Computed values

## scheelite-type BaWO4 (space group I41/a, no. 88)
r²SCAN results
cohesive energy: 6.42 eV per atom

## CrSi (space group P213)
r²SCAN results
cohesive energy: 4.24 eV per atom

## baddeleyite-type HfO2
r²SCAN results
cohesive energy: 7.85 eV per atom
observed: cohesive energy = 7.81 eV per atom (monoclinic, atomization enthalpy at 298 K, thermochemical cycle)